{"compound": "monoclinic IrLiNdO₆Pb", "space_group": "P2₁", "method": "r²SCANh", "cell volume V (20 atoms) [Å³]": 245.4}
{"compound": "tetragonal LiScS₂ (lithium scandium sulfide)", "space_group": "I4₁/amd", "method": "r2SCAN meta-GGA", "cell volume V (16 atoms) [Å³]": 284.6}
{"compound": "monoclinic Ta₃NbGa₂B₂ (tantalum niobium gallium boride)", "space_group": "Cm", "method": "DFT (PBEsol)", "cell volume V [Å³]": 235.3, "number of formula units Z": 2, "volume per atom [Å³]": 14.71}
{"compound": "trigonal HfSTe", "space_group": "P3m1", "method": "DFT-LDA", "cell volume V [Å³]": 72.36, "number of atoms in the cell": 3}
{"compound": "hexagonal La₂PdAgGe₂ (lanthanum palladium silver germanide)", "space_group": "P6̄m2", "method": "r2SCAN meta-GGA", "cell volume V [Å³]": 142.7, "number of formula units Z": 1, "volume per atom [Å³]": 23.78}
{"compound": "tetragonal GePd₄Pt₄Si₃", "space_group": "I4mm", "method": "HISS", "cell volume V [Å³]": 359.9, "number of formula units Z": 2, "volume per atom [Å³]": 15.00}
{"compound": "cubic GeSi₄Sn₃", "space_group": "P4̄3m", "method": "DFT (PBE)", "cell volume V [Å³]": 211.2, "number of formula units Z": 1}
{"compound": "tetragonal MnTaO₄ (manganese tantalum oxide)", "space_group": "I4₁md", "method": "r2SCAN meta-GGA", "cell volume V [Å³]": 267.4, "number of atoms in the cell": 24, "volume per atom [Å³]": 11.14}